Sb16Te3 (R-3m) | r2SCAN+rVV10 (remark: metallic, and in good metals electrons carry most of the heat) | bulk/shear modulus ratio 1.54 | compressional wave velocity 3.35 km s⁻¹ | transverse acoustic velocity 1.97 km s⁻¹ | average sound speed v_avg 2.19 km s⁻¹ | characteristic Debye temperature Θ 207 K | κL,min 0.41 W m⁻¹ K⁻¹
NbHfEuNaO6 (F-43m) | HSE06 | calculated energy gap 1.6 eV